Crystal  Space group  System  Theory  Remark  Formation energy with Fermi level in mid gap [eV]
chalcopyrite silver aluminium selenide  -  Sr substitutional on Ag, in the growth regime where the defect forms most readily  r²SCAN with HSE06 band edges  further charges may be stable  1.40
delafossite copper gallium oxide  R-3m, rhombohedral  H interstitial, in the growth regime where the defect forms most readily  r²SCAN with HSE06 band edges  -  1.72
tetradymite-type Sb2Te2Se  R-3m, rhombohedral  Se vacancy defect, in the growth regime where the defect forms most readily  r²SCAN+rVV10 with HSE06 band edges  -  1.18
CdZn3Se4  P-43m, cubic  Se antisite on the Zn site, in the growth regime where the defect forms most readily  r²SCAN with HSE06 band edges  further charges may be stable  1.63
Sr3GeO5  P4/ncc, tetragonal  Eu substitutional on Sr, 8f position, fractional coordinates 0.06, 0.94, 0.25, synthesis conditions most favouring the defect  r²SCAN with HSE06 band edges  -  0.07
barium zirconium borate (BaZr(BO3)2)  R-3, rhombohedral  Si substitutional on B, in the growth regime where the defect forms most readily  r²SCAN with HSE06 band edges  -  1.47
shandite Co3InSnS2  -  As substitutional on S, in the growth regime where the defect forms most readily  r²SCAN with HSE06 band edges  -  0.53
silver mercury iodide (Ag2HgI4)  P-42m, tetragonal  Ag vacancy defect, reservoirs: phases into which the host would decompose  r²SCAN+rVV10 with HSE06 band edges  -  0.26